Calculated properties

Holes in Ag2HgSiO4 (space group Fmm2) was studied in HSE06 + spin-orbit coupling, where its highest power factor over relaxation time (300 K) equals 16 ×10¹⁰ W/(m K² s), its highest power factor over relaxation time (600 K) equals 31 ×10¹⁰ W/(m K² s) and its highest power factor over relaxation time (900 K) equals 36 ×10¹⁰ W/(m K² s).
Mobile electrons in Ba$_2$Nb$_2$O$_7$ (space group Cmc2$_1$) was studied in r2SCAN + spin-orbit coupling, where its highest power factor over relaxation time (300 K) equals 5.9 ×10¹⁰ W/(m K² s), its highest power factor over relaxation time (600 K) equals 15 ×10¹⁰ W/(m K² s) and its highest power factor over relaxation time (900 K) equals 23 ×10¹⁰ W/(m K² s).
Within r2SCAN + spin-orbit coupling, holes in ZrOS (space group P213) is found to have a highest power factor over relaxation time (with a coefficient of at least 100 microvolt per K, 300 K) of 8.7 ×10¹⁰ W/(m K² s).
Within r2SCAN + spin-orbit coupling, free holes in Ca$_5$Ta$_4$O$_{15}$ (space group P-3m1) is found to have a highest power factor over relaxation time (with a coefficient of at least 100 microvolt per K, 300 K) of 4.2 ×10¹⁰ W/(m K² s).
Electrons in La2W3O12 (space group C2/c) was studied in r2SCAN + spin-orbit coupling, where its highest power factor over relaxation time (300 K) equals 4.6 ×10¹⁰ W/(m K² s), its highest power factor over relaxation time (600 K) equals 6.3 ×10¹⁰ W/(m K² s) and its highest power factor over relaxation time (900 K) equals 6.6 ×10¹⁰ W/(m K² s).
Within HSE06 + spin-orbit coupling, electrons as charge carriers in Hf2Pd2AlBi (space group I-42d, #122) is found to have a highest power factor over relaxation time (300 K) of 10 ×10¹⁰ W/(m K² s), a highest power factor over relaxation time (600 K) of 28 ×10¹⁰ W/(m K² s) and a highest power factor over relaxation time (900 K) of 50 ×10¹⁰ W/(m K² s).
Mobile electrons in TaO(PO$_4$) (space group Pnma) was studied in HSE06 + spin-orbit coupling, where its highest power factor over relaxation time (300 K) equals 24 ×10¹⁰ W/(m K² s), its highest power factor over relaxation time (600 K) equals 38 ×10¹⁰ W/(m K² s) and its highest power factor over relaxation time (900 K) equals 44 ×10¹⁰ W/(m K² s).
Within r2SCAN + spin-orbit coupling, mobile electrons in Sr$_2$InF$_7$ (space group P2$_1$/c) is found to have a highest power factor over relaxation time (300 K) of 3.1 ×10¹⁰ W/(m K² s), a highest power factor over relaxation time (600 K) of 9.0 ×10¹⁰ W/(m K² s) and a highest power factor over relaxation time (900 K) of 16 ×10¹⁰ W/(m K² s).
Within r2SCAN + spin-orbit coupling, mobile electrons in Cu$_2$ZnSnSe$_3$S (space group P1) (remark: The undoped crystal's own electrons and holes change the coefficient by 10 μV/K or more up to 10¹⁸ per cm³ at 600 K and up to 10¹⁹ at 900 K, and the second set's often at heavier doping and lower temperature too. Those values hang on the gap, and on giving electrons and holes the same relaxation time. r2SCAN usually makes a gap too narrow. HSE06 gives these bands a gap of 0.86 eV) is found to have a highest power factor over relaxation time (300 K) of 4.1 ×10¹⁰ W/(m K² s), a highest power factor over relaxation time (600 K) of 13 ×10¹⁰ W/(m K² s) and a highest power factor over relaxation time (900 K) of 24 ×10¹⁰ W/(m K² s).
Within r2SCAN + spin-orbit coupling, electrons in rock-salt AgBr (space group Fm-3m) is found to have a highest power factor over relaxation time (300 K) of 1.9 ×10¹⁰ W/(m K² s), a highest power factor over relaxation time (600 K) of 5.4 ×10¹⁰ W/(m K² s) and a highest power factor over relaxation time (900 K) of 9.7 ×10¹⁰ W/(m K² s).
Within HSE06 + spin-orbit coupling, holes in LiAg3O2 (space group Ibam) is found to have a highest power factor over relaxation time (300 K) of 7.9 ×10¹⁰ W/(m K² s), a highest power factor over relaxation time (600 K) of 20 ×10¹⁰ W/(m K² s) and a highest power factor over relaxation time (900 K) of 32 ×10¹⁰ W/(m K² s).
Mobile electrons in YCo$_3$O$_6$ (space group C2/m) was studied in HSE06 + spin-orbit coupling, where its highest power factor over relaxation time (300 K) equals 29 ×10¹⁰ W/(m K² s), its highest power factor over relaxation time (600 K) equals 60 ×10¹⁰ W/(m K² s) and its highest power factor over relaxation time (900 K) equals 72 ×10¹⁰ W/(m K² s).
Within HSE06 + spin-orbit coupling, free holes in AlSb is found to have a highest power factor over relaxation time (300 K) of 5.5 ×10¹⁰ W/(m K² s), a highest power factor over relaxation time (600 K) of 18 ×10¹⁰ W/(m K² s) and a highest power factor over relaxation time (900 K) of 38 ×10¹⁰ W/(m K² s).
Within r2SCAN + spin-orbit coupling, mobile electrons in orthorhombic WP$_2$ (remark: The undoped crystal's own electrons and holes change the coefficient by 10 μV/K or more up to 10²¹ per cm³ at 300 K, up to 10²¹ at 600 K and up to 10²¹ at 900 K, and the second set's often at heavier doping and lower temperature too. Those values, of which some even have their sign reversed, hang on the overlap, and on giving electrons and holes the same relaxation time. r2SCAN can close a real gap. HSE06 gives these bands no gap) is found to have a highest power factor over relaxation time (600 K) of 0.043 ×10¹⁰ W/(m K² s) and a highest power factor over relaxation time (900 K) of 0.52 ×10¹⁰ W/(m K² s).
Mobile electrons in Ba$_2$TiO$_4$ (space group I4/mmm) was studied in r2SCAN + spin-orbit coupling, where its highest power factor over relaxation time (300 K) equals 8.7 ×10¹⁰ W/(m K² s), its highest power factor over relaxation time (600 K) equals 17 ×10¹⁰ W/(m K² s) and its highest power factor over relaxation time (900 K) equals 24 ×10¹⁰ W/(m K² s).
Within r2SCAN + spin-orbit coupling, mobile electrons in wurtzite SiC is found to have a highest power factor over relaxation time (300 K) of 5.2 ×10¹⁰ W/(m K² s), a highest power factor over relaxation time (600 K) of 15 ×10¹⁰ W/(m K² s) and a highest power factor over relaxation time (900 K) of 45 ×10¹⁰ W/(m K² s).
Within HSE06 + spin-orbit coupling, mobile electrons in CsK$_2$Sc(PO$_4$)$_2$ (space group P-3m1) is found to have a highest power factor over relaxation time (300 K) of 4.6 ×10¹⁰ W/(m K² s), a highest power factor over relaxation time (600 K) of 14 ×10¹⁰ W/(m K² s) and a highest power factor over relaxation time (900 K) of 26 ×10¹⁰ W/(m K² s).
Electrons in Ga5As2PS3 (space group Pmm2) was studied in r2SCAN + spin-orbit coupling, where its highest power factor over relaxation time (with a coefficient of at least 100 microvolt per K, 300 K) equals 3.6 ×10¹⁰ W/(m K² s), its highest power factor over relaxation time (with a coefficient of at least 100 microvolt per K, 600 K) equals 14 ×10¹⁰ W/(m K² s) and its highest power factor over relaxation time (with a coefficient of at least 100 microvolt per K, 900 K) equals 36 ×10¹⁰ W/(m K² s).
Mobile electrons in AgCu$_2$SbS$_4$ (space group I-42m) was studied in HSE06 + spin-orbit coupling, where its highest power factor over relaxation time (with a coefficient of at least 100 microvolt per K, 300 K) equals 1.4 ×10¹⁰ W/(m K² s) and its highest power factor over relaxation time (with a coefficient of at least 100 microvolt per K, 600 K) equals 8.8 ×10¹⁰ W/(m K² s).
Mobile electrons in MgInGaF$_6$ (space group P312) was studied in r2SCAN + spin-orbit coupling, where its highest power factor over relaxation time (300 K) equals 15 ×10¹⁰ W/(m K² s), its highest power factor over relaxation time (600 K) equals 37 ×10¹⁰ W/(m K² s) and its highest power factor over relaxation time (900 K) equals 55 ×10¹⁰ W/(m K² s).
Within r2SCAN + spin-orbit coupling, mobile electrons in Na$_5$Y$_4$Si$_4$O$_{16}$F (space group I-4) is found to have a highest power factor over relaxation time (300 K) of 3.0 ×10¹⁰ W/(m K² s), a highest power factor over relaxation time (600 K) of 8.1 ×10¹⁰ W/(m K² s) and a highest power factor over relaxation time (900 K) of 14 ×10¹⁰ W/(m K² s).
Within r2SCAN + spin-orbit coupling, holes in SrSnSe2 (space group Cm) (remark: The undoped crystal's own electrons and holes change the coefficient by 10 μV/K or more up to 10¹⁸ per cm³ at 600 K and up to 10¹⁹ at 900 K, and the second set's often at heavier doping and lower temperature too. Those values hang on the gap, and on giving electrons and holes the same relaxation time. r2SCAN usually makes a gap too narrow. HSE06 gives these bands a gap of 0.62 eV) is found to have a highest power factor over relaxation time (300 K) of 11 ×10¹⁰ W/(m K² s), a highest power factor over relaxation time (600 K) of 31 ×10¹⁰ W/(m K² s) and a highest power factor over relaxation time (900 K) of 55 ×10¹⁰ W/(m K² s).
Within HSE06 + spin-orbit coupling, mobile electrons in ZnC$_4$N$_6$ (space group Pnma) is found to have a highest power factor over relaxation time (300 K) of 12 ×10¹⁰ W/(m K² s), a highest power factor over relaxation time (600 K) of 21 ×10¹⁰ W/(m K² s) and a highest power factor over relaxation time (900 K) of 27 ×10¹⁰ W/(m K² s).
Within r2SCAN + spin-orbit coupling, mobile electrons in SrGa$_2$O$_4$ (space group P2$_1$/c) is found to have a highest power factor over relaxation time (300 K) of 2.5 ×10¹⁰ W/(m K² s), a highest power factor over relaxation time (600 K) of 7.0 ×10¹⁰ W/(m K² s) and a highest power factor over relaxation time (900 K) of 13 ×10¹⁰ W/(m K² s).
Free holes in SrAg$_2$Se$_2$ (space group P-3m1) was studied in r2SCAN + spin-orbit coupling (remark: The undoped crystal's own electrons and holes change the coefficient by 10 μV/K or more up to 10¹⁸ per cm³ at 900 K, and the second set's often at heavier doping and lower temperature too. Those values hang on the gap, and on giving electrons and holes the same relaxation time. r2SCAN usually makes a gap too narrow. HSE06 gives these bands a gap of 1.39 eV), where its highest power factor over relaxation time (300 K) equals 9.6 ×10¹⁰ W/(m K² s), its highest power factor over relaxation time (600 K) equals 33 ×10¹⁰ W/(m K² s) and its highest power factor over relaxation time (900 K) equals 60 ×10¹⁰ W/(m K² s).
Within HSE06 + spin-orbit coupling, free holes in La$_2$ZnPtO$_6$ (space group P2$_1$/c) is found to have a highest power factor over relaxation time (300 K) of 5.1 ×10¹⁰ W/(m K² s), a highest power factor over relaxation time (600 K) of 8.9 ×10¹⁰ W/(m K² s) and a highest power factor over relaxation time (900 K) of 9.2 ×10¹⁰ W/(m K² s).
Within HSE06 + spin-orbit coupling, mobile electrons in AgBiCr$_4$O$_{14}$ (space group I4) (remark: The electrons are so heavy that they may hop rather than move in bands, which the calculation assumes) is found to have a highest power factor over relaxation time (300 K) of 5.1 ×10¹⁰ W/(m K² s), a highest power factor over relaxation time (600 K) of 6.0 ×10¹⁰ W/(m K² s) and a highest power factor over relaxation time (900 K) of 6.6 ×10¹⁰ W/(m K² s).
Within r2SCAN + spin-orbit coupling, holes in Ag2BiO3 (space group Pnn2) (remark: The undoped crystal's own electrons and holes change the coefficient by 10 μV/K or more up to 10¹⁹ per cm³ at 900 K, and the second set's often at heavier doping and lower temperature too. Those values hang on the gap, and on giving electrons and holes the same relaxation time. r2SCAN usually makes a gap too narrow. HSE06 gives these bands a gap of 1.50 eV) is found to have a highest power factor over relaxation time (with a coefficient of at least 100 microvolt per K, 300 K) of 4.6 ×10¹⁰ W/(m K² s).
Within HSE06 + spin-orbit coupling, electrons in Mg2AuAlSe4 (space group I-42m) is found to have a highest power factor over relaxation time (300 K) of 1.7 ×10¹⁰ W/(m K² s), a highest power factor over relaxation time (600 K) of 4.7 ×10¹⁰ W/(m K² s) and a highest power factor over relaxation time (900 K) of 8.3 ×10¹⁰ W/(m K² s).
Free holes in rock-salt SnTe (space group Fm-3m) was studied in HSE06 + spin-orbit coupling, where its highest power factor over relaxation time (with a coefficient of at least 100 microvolt per K, 300 K) equals 3.5 ×10¹⁰ W/(m K² s).
Mobile electrons in UO$_2$(OH)$_2$ (space group Cmce) was studied in HSE06 + spin-orbit coupling (remark: The electrons are so heavy that they may hop rather than move in bands, which the calculation assumes), where its highest power factor over relaxation time (300 K) equals 10 ×10¹⁰ W/(m K² s), its highest power factor over relaxation time (600 K) equals 14 ×10¹⁰ W/(m K² s) and its highest power factor over relaxation time (900 K) equals 13 ×10¹⁰ W/(m K² s).
Within r2SCAN + spin-orbit coupling, mobile electrons in Sb$_3$SeS$_3$ (space group P-1) (remark: The undoped crystal's own electrons and holes change the coefficient by 10 μV/K or more up to 10²¹ per cm³ at 300 K, up to 10²¹ at 600 K and up to 10²¹ at 900 K, and the second set's often at heavier doping and lower temperature too. Those values, of which some even have their sign reversed, hang on the overlap, and on giving electrons and holes the same relaxation time. r2SCAN can close a real gap. HSE06 gives these bands no gap) is found to have a highest power factor over relaxation time (300 K) of 0.0082 ×10¹⁰ W/(m K² s), a highest power factor over relaxation time (600 K) of 0.084 ×10¹⁰ W/(m K² s) and a highest power factor over relaxation time (900 K) of 0.28 ×10¹⁰ W/(m K² s).